{"compound": "SnInAgHf", "space_group": "Pmmm, No. 47", "method": "DFT (r2SCAN)", "conventional cell volume (Z = 1) [Å³]": 82.86, "volume per atom [Å³]": 20.72}